Computed values

1. Zn2Be2SeS3 (Cm, No. 8): r²SCAN orientationally averaged electronic relative permittivity εr,∞ 5.393, orientationally averaged refractive index in the long-wavelength limit 2.322
2. C2N2S (Cmce, No. 64), on the lattice of C2N2Se: DSH calculated band gap 7.80 eV
3. TiTa4S8 (P63/mmc): r²SCAN Bader volume averaged over Ti sites 9.8 Å^3, Bader volume averaged over Ta sites 13.2 Å^3, Bader volume averaged over S sites 22.0 Å^3
4. Al4Zn3Ca (P4/mmm, No. 123): HSEsol calculated band gap 0.00 eV